Computed values

Task: estimate the r2SCAN+U result for VPu6O12 (space group P-1).
Answer: worst-axis resistivity scaling figure of merit ρ0 × λ 398 ×10⁻¹⁶ Ω m² and transport spin polarisation 100 %

Q: What does r²SCAN give for CdCu2Gd2 (space group P4/mbm)?
A: The worst-axis resistivity scaling figure of merit ρ0 × λ is 19.6 ×10⁻¹⁶ Ω m² and the transport spin polarisation is -17 %.

Q: What does r2SCAN+rVV10 give for VPdK2S4 (space group Fddd)?
A: The worst-axis resistivity scaling figure of merit ρ0 × λ is 121 ×10⁻¹⁶ Ω m².

Task: estimate the r²SCAN result for AlHfSi (space group Cmcm).
Answer: worst-axis resistivity scaling figure of merit ρ0 × λ 17.1 ×10⁻¹⁶ Ω m²

Q: What does r²SCAN give for Ni4Y3P4 (space group Immm)?
A: The worst-axis resistivity scaling figure of merit ρ0 × λ is 89.2 ×10⁻¹⁶ Ω m².

Task: estimate the r²SCAN result for TiAgSn (space group P63/mmc).
Answer: worst-axis resistivity scaling figure of merit ρ0 × λ 58.5 ×10⁻¹⁶ Ω m²

Task: estimate the r2SCAN+rVV10 result for Cu2HgSnTe2S2 (space group Fmm2).
Answer: worst-axis resistivity scaling figure of merit ρ0 × λ 627 ×10⁻¹⁶ Ω m²

Q: What does r2SCAN+U give for TiO (space group Cm)?
A: The worst-axis resistivity scaling figure of merit ρ0 × λ is 295 ×10⁻¹⁶ Ω m² and the transport spin polarisation is -27 %.

Task: estimate the r²SCAN result for ZnCu2RuY4 (space group R-3m).
Answer: worst-axis resistivity scaling figure of merit ρ0 × λ 14.0 ×10⁻¹⁶ Ω m²

Task: estimate the r²SCAN result for Rh3Sc2Ca (space group P4/mmm).
Answer: worst-axis resistivity scaling figure of merit ρ0 × λ 14.8 ×10⁻¹⁶ Ω m²

Task: estimate the r²SCAN result for AlPt5 (space group C2/m).
Answer: worst-axis resistivity scaling figure of merit ρ0 × λ 13.6 ×10⁻¹⁶ Ω m²

Task: estimate the r²SCAN result for InHfY (space group P4/nmm).
Answer: worst-axis resistivity scaling figure of merit ρ0 × λ 176 ×10⁻¹⁶ Ω m²

Task: estimate the r²SCAN result for Ga2CuPd4Sc (space group P4/mmm).
Answer: worst-axis resistivity scaling figure of merit ρ0 × λ 16.5 ×10⁻¹⁶ Ω m²

Task: estimate the r²SCAN result for GaZn8Au4 (space group Pmm2).
Answer: worst-axis resistivity scaling figure of merit ρ0 × λ 18.8 ×10⁻¹⁶ Ω m²

Task: estimate the r²SCAN result for Hf3VRu2 (space group P4/mmm).
Answer: worst-axis resistivity scaling figure of merit ρ0 × λ 38.8 ×10⁻¹⁶ Ω m²

Task: estimate the r²SCAN result for V2Pd9Cu (space group P4/mmm).
Answer: worst-axis resistivity scaling figure of merit ρ0 × λ 25.6 ×10⁻¹⁶ Ω m²